Calculated properties

* Cd₂Zn₃S₄Te in R3m, rhombohedral: DFT-PBE unit cell volume (hexagonal axes) 725.7 Å³, number of formula units Z 3
* LiLaSe₂ in R3̄m, rhombohedral: DFT-r2SCAN volume of the unit cell (hexagonal axes) 313.6 Å³, number of formula units Z 3
* InGaAlAs3 in P3m1: PBE+D4 cell volume 148.6 Å³, number of atoms in the cell 6
* Ti₃IrNi₃Si₅ in R3m, rhombohedral: DFT-PBEsol unit cell volume (hexagonal axes, Z = 3) 524.0 Å³
* Sr₂Pt₈Ge in Amm2, orthorhombic: DFT-r2SCAN volume of the unit cell (Z = 2) 419.3 Å³, volume per atom 19.06 Å³
* LiTl₂GaF₆ in Fm3̄m, cubic: DFT-r2SCAN unit-cell volume (Z = 4) 553.6 Å³, volume per atom 13.84 Å³
* Ge₂Si₅C in P3m1, trigonal: DFT-r2SCAN unit-cell volume (Z = 1) 145.2 Å³
* cubic perovskite SrZrO₃: WC unit cell volume (Z = 1) 70.73 Å³
* TiNb₂Br₆ in P1, triclinic: r²SCAN+D4 unit cell volume (18 atoms) 468.7 Å³
* NbAl₂ in P6/mmm, hexagonal: SCAN cell volume 48.33 Å³, number of atoms in the cell 3
* KAgHgCl₄ in P2₁/m, monoclinic: r²SCAN+rVV10 unit cell volume 367.5 Å³, number of formula units Z 2
* Nb₅Fe in P4/mmm, tetragonal: PET-OMat-S (machine-learned potential) conventional cell volume 102.5 Å³, number of formula units Z 1
* Au₆AsPS₆ in R3, rhombohedral: PET-MAD-S 1.6 (machine-learned potential) volume of the unit cell (hexagonal axes) 926.2 Å³, number of atoms in the cell 42
* α-BeSO₄: DFT-r2SCAN unit cell volume (12 atoms) 139.6 Å³, volume per atom 11.63 Å³
* Rb2TeO4 in P21/c: r²SCAN+rVV10 unit-cell volume 1012 Å³, number of formula units Z 8, volume per atom 18.08 Å³
* SnSiN₂ in Ima2, orthorhombic: DFT-PBEsol unit-cell volume 200.7 Å³, number of formula units Z 4, volume per atom 12.54 Å³